Calculated properties

NbVN2 [P-6m2]
functional: PET-OMat-S (machine-learned potential)
unit cell volume (Z = 1): 39.17 Å³